Cu2Ag4Au2Al (Cm) was studied in HSE12, where its cell volume V equals 290.1 Å³, its number of atoms in the cell equals 18 and its volume per atom equals 16.12 Å³.
Within DFT-PBEsol, B2 ScPt is found to have a cell volume V (Z = 1) of 34.73 Å³.
Within DFT (r2SCAN), SrAlH4I (C2/m, monoclinic) is found to have a cell volume V of 514.6 Å³ and a number of atoms in the cell of 28.
Co2PdSe4 (C2/m, monoclinic) was studied in PET-OMat-S (machine-learned potential), where its cell volume V equals 252.2 Å³ and its number of formula units Z equals 2.
NaLiNbSe2 (P3m1, trigonal) was studied in DFT-PBE, where its cell volume V equals 111.3 Å³ and its number of formula units Z equals 1.
Within DFT-PBEsol, Os (P63/mmc) is found to have a cell volume V of 27.67 Å³, a number of atoms in the cell of 2 and a volume per atom of 13.84 Å³.
Within r²SCANh, GaVO4 (F-43m) is found to have a cell volume V (Z = 4) of 532.4 Å³.
Heusler Ru2MnSi (Fm-3m) was studied in SCAN, where its cell volume V equals 200.6 Å³ and its number of atoms in the cell equals 16.
Within DFT-PBE, CdBe4Se5 (I-4m2) is found to have a cell volume V of 389.7 Å³ and a number of atoms in the cell of 20.
Within DFT (r2SCAN), ε-FeSi is found to have a cell volume V of 87.04 Å³ and a number of atoms in the cell of 8.
Ga3AlN3As (P3m1, trigonal) was studied in HISS+SOC, where its cell volume V (Z = 1) equals 106.2 Å³.
Within DFT-PBEsol, BiSbTe3 (C2/m, monoclinic) is found to have a cell volume V (20 atoms) of 644.6 Å³ and a volume per atom of 32.23 Å³.
antiperovskite Ti3InC was studied in SevenNet-l3i5 (machine-learned potential), where its cell volume V (Z = 1) equals 76.73 Å³.
Within DFT (r2SCAN), YCoAl (Pnma, orthorhombic) is found to have a cell volume V (12 atoms) of 215.3 Å³ and a volume per atom of 17.94 Å³.
cubic BaTiO3 (Pm-3m) was studied in PBEsol+U, where its cell volume V (Z = 1) equals 64.13 Å³.
Within DFT (r2SCAN), SiC4N4H10 (C2/c) is found to have a cell volume V (Z = 4) of 595.8 Å³.
Within DFT (r2SCAN), CdZn2O3 (P3m1, trigonal) is found to have a cell volume V of 79.57 Å³ and a number of formula units Z of 1.
Within DFT-PBEsol, GeSn2Se2Te (Fmm2, orthorhombic) is found to have a cell volume V of 628.7 Å³ and a number of formula units Z of 4.
wurtzite CdSe (P63mc) was studied in DFT-PBE, where its cell volume V equals 119.6 Å³ and its number of formula units Z equals 2.
Within PET-OMat-S (machine-learned potential), MgAg2SnS4 (I-4, tetragonal) is found to have a cell volume V (Z = 2) of 390.8 Å³ and a volume per atom of 24.43 Å³.
Sr3Li2Mg2P4 (P-3m1, trigonal) was studied in OFR2, where its cell volume V equals 243.9 Å³, its number of formula units Z equals 1 and its volume per atom equals 22.18 Å³.
Within DFT (r2SCAN), SrHgZnF6 (P-31c) is found to have a cell volume V (18 atoms) of 283.0 Å³.
Within r²SCAN+rVV10, Ni2Cu2In5Bi (P3m1, trigonal) is found to have a cell volume V (10 atoms) of 189.3 Å³.
Hf3Zr (Pmm2, orthorhombic) was studied in DFT (r2SCAN), where its cell volume V equals 90.54 Å³ and its number of formula units Z equals 1.
EuHg3 (P63/mmc, hexagonal) was studied in DFT (r2SCAN), where its cell volume V equals 207.4 Å³ and its number of atoms in the cell equals 8.
GaSb was studied in SCAN, where its cell volume V equals 229.4 Å³ and its number of formula units Z equals 4.
Within DFT (r2SCAN), ScZr3Sn2C2 (P3m1) is found to have a cell volume V (Z = 1) of 144.9 Å³.
Within r²SCAN+D4, α-GeTe (R3m) is found to have a cell volume V (hexagonal axes) of 167.9 Å³ and a number of atoms in the cell of 6.
Within r²SCAN+U, YCrVO7 (P1, triclinic) is found to have a cell volume V (Z = 1) of 164.7 Å³ and a volume per atom of 16.47 Å³.
Within DFT-PBE, LaLuO3 (P63/mmc, hexagonal) is found to have a cell volume V of 164.5 Å³ and a number of formula units Z of 2.
Ga2AlPAs2 (Cm, monoclinic) was studied in DFT (LDA), where its cell volume V equals 256.7 Å³, its number of formula units Z equals 2 and its volume per atom equals 21.39 Å³.
Within DFT (r2SCAN), Cs2AuBi (Cmcm, orthorhombic) is found to have a cell volume V (Z = 4) of 715.1 Å³.